{"compound": "Nb2Bi2PbO9", "space_group": "I4/mmm, tetragonal", "method": "r2SCAN", "density [g/cm³]": 8.38, "energy above competing phases [meV/atom]": 29, "cohesive energy [eV/atom]": 5.40}
{"compound": "NiCoRuSi6", "space_group": "P3m1, trigonal", "system": "-2.25% strain applied along the [0001] axis", "method": "PBE", "density of states within about 0.2 eV of the Fermi level [states/eV per atom]": 0.368, "energy relative to the unstrained cell [meV/atom]": 4.054, "uniaxial stress, positive in tension [GPa]": -4.404}
{"compound": "Ti5As6", "space_group": "Cmc21, orthorhombic", "method": "r2SCAN", "net magnetic moment [μB/atom]": 0.0}
{"compound": "ZnPS3", "space_group": "C2/m, monoclinic", "system": "sheet, layer number N = 1", "method": "PBE+D3(BJ)", "cleavage energy [J/m2]": 0.3}